Calculated properties

K1 S2 Y1 (P3̄m1, #164) | LDA | volume of the unit cell (Z = 1): 97.46 Å³
Ag4 Pd2 Sr1 (I4/mmm, #139) | r²SCAN | volume of the unit cell: 269.6 Å³ | number of formula units Z: 2 | volume per atom: 19.26 Å³
keatite (silica) | r2SCAN+rVV10 | volume of the unit cell (36 atoms): 471.2 Å³
MAX-phase Ta₂GaC | HSE06 | volume of the unit cell: 113.3 Å³ | number of formula units Z: 2
Ge1 Hg1 O6 Te1 (P312, #149) | r²SCAN | volume of the unit cell: 111.6 Å³ | number of formula units Z: 1
As1 B1 In1 Sb1 (P4/mmm, #123) | PET-MAD-S 1.6 (machine-learned potential) | volume of the unit cell (4 atoms): 83.17 Å³
ZnSnSe3 (P2221) | r2SCAN+rVV10 | volume of the unit cell: 535.4 Å³ | number of atoms in the cell: 20
tetragonal CaTiO3 (I4/mcm) | HSE06 | volume of the unit cell (20 atoms): 222.2 Å³ | volume per atom: 11.11 Å³
Ba2LaCu3O7 (Pmmm) | PBEsol | volume of the unit cell (13 atoms): 175.2 Å³
Fe2 Ge1 Ta3 (Fd3̄m, #227) | PBE | volume of the unit cell (96 atoms): 1425 Å³ | volume per atom: 14.84 Å³
Cl6 Ge1 K2 Sn1 (Pm, #6) | PBEsol | volume of the unit cell (10 atoms): 291.0 Å³ | volume per atom: 29.10 Å³
B1 C1 Zr2 (Pmma, #51) | SevenNet-0 (machine-learned potential) | volume of the unit cell: 111.3 Å³ | number of formula units Z: 2
As5 Ga2 In3 (Cm, #8) | LDA | volume of the unit cell: 510.7 Å³ | number of formula units Z: 2 | volume per atom: 25.53 Å³
Cs1 La1 O2 (R3̄m, #166) | PET-MAD-S 1.6 (machine-learned potential) | volume of the unit cell (hexagonal axes, Z = 3): 252.5 Å³
Cl3 La1 Te2 Th1 (P4/nmm, #129) | r2SCAN+rVV10 | volume of the unit cell (14 atoms): 398.2 Å³
Ag1 O2 Y1 (P6₃/mmc, #194) | r²SCAN | volume of the unit cell: 131.9 Å³ | number of formula units Z: 2